copper(I) tetrathiomolybdate (Cu2MoS4) (P-42m, No. 111), molybdenum self-interstitial; r2SCAN+rVV10 with HSE06 band edges; number of unpaired spins in charge state +2: 2
sodium tetrasulfide (NaS2) (I-42d, No. 122), bromine-on-sulfur substitution, 16e site (0.03, 0.25, 0.3); r2SCAN with HSE06 band edges; number of unpaired spins in charge state +1: 0.00; number of unpaired spins in charge state 0: 1; number of unpaired spins in charge state -1: 0.00
SrK2P4O12 (I-4, No. 82), strontium self-interstitial; r2SCAN with HSE06 band edges (remark: further charges may be stable); number of unpaired spins in charge state +2: 0.00; number of unpaired spins in charge state +1: 1
CdAg2SiSe3S (Cm, No. 8), cobalt-on-cadmium substitution; r2SCAN+rVV10 with HSE06 band edges (remark: further charges may be stable); number of unpaired spins in charge state 0: 3; number of unpaired spins in charge state -1: 2